KSn2Br5 (I4/mcm) / DFT (r2SCAN) / electron effective mass in the lightest direction 0.30 m_0 / electron density-of-states effective mass 1.23 m_0 / splitting between the lowest and next conduction bands at the conduction band minimum 0.34 eV / smallest splitting between the lowest and next conduction bands near the conduction band minimum 0.32 eV / smallest principal effective mass of holes 2.04 m_0 / hole effective mass in the heaviest direction 2.08 m_0
NaMgZn3P3 (R3m) / DFT (PBEsol) / electron effective mass in the lightest direction 0.34 m_0 / electron effective mass in the heaviest direction 0.46 m_0 / electron density-of-states effective mass 0.82 m_0 / splitting between the lowest and next conduction bands at the conduction band minimum 0.35 eV / smallest splitting between the lowest and next conduction bands near the conduction band minimum 0.16 eV / smallest principal effective mass of holes 0.40 m_0
KLiAl2Sb2 (potassium lithium aluminum antimonide) (P3m1) / DFT (r2SCAN) / electron effective mass in the lightest direction 0.24 m_0 / electron effective mass in the heaviest direction 2.29 m_0 / electron density-of-states effective mass 2.10 m_0 / splitting between the lowest and next conduction bands at the conduction band minimum 0.52 eV / smallest splitting between the lowest and next conduction bands near the conduction band minimum 0.09 eV / smallest principal effective mass of holes 0.16 m_0
YTl2SbS4 (P2/c) / DFT (r2SCAN) / electron effective mass in the lightest direction 0.40 m_0 / electron effective mass in the heaviest direction 0.69 m_0 / electron density-of-states effective mass 0.86 m_0 / splitting between the lowest and next conduction bands at the conduction band minimum 0.22 eV / smallest splitting between the lowest and next conduction bands near the conduction band minimum 0.00 eV / smallest principal effective mass of holes 0.32 m_0
ZnSrAsH (P3m1) / a calculation of effective masses (r²SCAN on HSE06's structure, without spin-orbit coupling) / electron effective mass in the lightest direction 0.13 m_0 / electron effective mass in the heaviest direction 0.88 m_0 / electron density-of-states effective mass 0.26 m_0 / splitting between the lowest and next conduction bands at the conduction band minimum 1.52 eV / smallest splitting between the lowest and next conduction bands near the conduction band minimum 1.43 eV / average effective mass of holes 0.52 m_0
BiI2Br (Imm2) / DFT (r2SCAN) / electron effective mass in the lightest direction 0.09 m_0 / electron density-of-states effective mass 1.39 m_0 / splitting between the lowest and next conduction bands at the conduction band minimum 2.02 eV / smallest splitting between the lowest and next conduction bands near the conduction band minimum 1.83 eV / smallest principal effective mass of holes 1.02 m_0 / hole effective mass in the heaviest direction 2.26 m_0
InBi2Se4I (R3m) / DFT (r2SCAN) / electron effective mass in the lightest direction 0.28 m_0 / electron effective mass in the heaviest direction 17.38 m_0 / electron density-of-states effective mass 0.61 m_0 / splitting between the lowest and next conduction bands at the conduction band minimum 0.68 eV / smallest splitting between the lowest and next conduction bands near the conduction band minimum 0.63 eV / smallest principal effective mass of holes 1.27 m_0
InSCl (R-3m) / DFT (r2SCAN) / electron effective mass in the lightest direction 0.50 m_0 / electron effective mass in the heaviest direction 0.81 m_0 / electron density-of-states effective mass 1.26 m_0 / splitting between the lowest and next conduction bands at the conduction band minimum 0.66 eV / smallest splitting between the lowest and next conduction bands near the conduction band minimum 0.46 eV / smallest principal effective mass of holes 1.03 m_0
Ag2Cd5In4Se12 (P21) / r²SCAN+rVV10 / electron effective mass in the lightest direction 0.11 m_0 / electron effective mass in the heaviest direction 0.12 m_0 / electron density-of-states effective mass 0.11 m_0 / splitting between the lowest and next conduction bands at the conduction band minimum 1.22 eV / smallest splitting between the lowest and next conduction bands near the conduction band minimum 1.06 eV / energy separation between the CBM and the opposite-spin conduction band edge 0.00 eV
PdIBr (I41) / r²SCAN+rVV10 / electron effective mass in the lightest direction 0.76 m_0 / electron effective mass in the heaviest direction 1.39 m_0 / electron density-of-states effective mass 2.72 m_0 / splitting between the lowest and next conduction bands at the conduction band minimum 0.90 eV / smallest splitting between the lowest and next conduction bands near the conduction band minimum 0.45 eV / smallest principal effective mass of holes 2.27 m_0